formula	symmetry	theory	reflectance at 450 nm [%]	reflectance at 550 nm [%]	reflectance at 633 nm [%]	reflectance at 650 nm [%]
CaNi2Al9	I41/amd	r²SCAN	63	67	68	69
Ca3Zn8	#71	r²SCAN	67	77	80	80
YPd3Cu2	#191	r²SCAN	62	63	62	62
FeCo4	#12	r²SCAN	54	51	50	51
Sr2AgAu3Sn4	#115	r²SCAN	47	42	51	54
MgRhCuGa	#47	r²SCAN	44	46	55	56
Sr4In5Ge2	#10	r²SCAN	53	50	47	47
DyCuPb	#186	r²SCAN	50	56	59	59
Sr5Ga9	#166	r²SCAN	58	58	58	58
Sc3IrAl3Si2	#189	r²SCAN	50	50	49	49
CaLaPd8B2	#191	r²SCAN	50	51	54	54
YAg5	#216	r²SCAN	52	62	67	66